Computed values

| crystal | symmetry | system | functional | remark | result | experiment |
|---|---|---|---|---|---|---|
| ScBiSb₂Te₆ | - | nanosheet | r²SCAN | doubtful | ionization potential (IP) 5.64 eV | - |
| trigonal Al₂SeS | P3m1 | nanosheet, 2 layers thick | PBEsol+D3(BJ) | - | surface ionization potential (IP) 5.76 eV | - |
| hexagonal indium(II) sulfide | P6₃/mmc | nanosheet, 1-layer | HSE06@PBE | - | surface ionization potential (IP) 6.92 eV | - |
| (110)-oriented zincblende cadmium(II) sulfide surface | F4̄3m | slab thickness = 4.2 Å | vdW-DF-cx | - | surface ionization potential (IP) 6.05 eV | CdS (phase not stated): surface ionisation energy = 6.7 eV (single crystal, (110) face, 1x1 surface) |